Simulation summary

rhombohedral BaPdZnGa (space group No. 160) by PBEsol => cell volume (hexagonal axes) 286.2 Å³, number of formula units Z 3, volume per atom 23.85 Å³
NbON (space group Pca21) by r²SCAN => unit cell volume 125.8 Å³, number of atoms in the cell 12, volume per atom 10.48 Å³
monoclinic KAuCl4 (space group No. 14) by PBEsol => unit cell volume (Z = 4) 669.3 Å³, volume per atom 27.89 Å³
rhombohedral Al6N5P (space group No. 146) by r²SCAN => cell volume (hexagonal axes) 422.3 Å³, number of atoms in the cell 36
monoclinic C14H20BN (space group No. 11) by r2SCAN+rVV10 => volume of the unit cell 558.0 Å³, number of atoms in the cell 72, volume per atom 7.750 Å³
monoclinic RbTaP2O8 (space group No. 12) by PET-OMAD-S (machine-learned potential) => volume of the conventional unit cell 386.9 Å³, number of formula units Z 2
HfCo4Zn2Ge (space group P4/mmm) by r²SCAN => unit-cell volume 98.10 Å³, number of atoms in the cell 8, volume per atom 12.26 Å³
rhombohedral B4PAsBi2 (space group No. 160) by PET-OMAD-S (machine-learned potential) => cell volume V (hexagonal axes) 387.7 Å³, number of atoms in the cell 24
trigonal TiZr2O6 (space group No. 164) by r²SCAN => conventional cell volume (Z = 1) 93.84 Å³
orthorhombic Mg3Zn2S2Te3 (space group No. 44) by r²SCAN => unit-cell volume (20 atoms) 543.4 Å³, volume per atom 27.17 Å³
monoclinic Cs4Np3Si4O17 (space group No. 12) by r²SCAN => unit-cell volume 990.6 Å³, number of formula units Z 2, volume per atom 17.69 Å³
tetragonal Na2ZnGe2Se6 (space group No. 140) by BEEF-vdW => volume of the unit cell 1222 Å³, number of atoms in the cell 44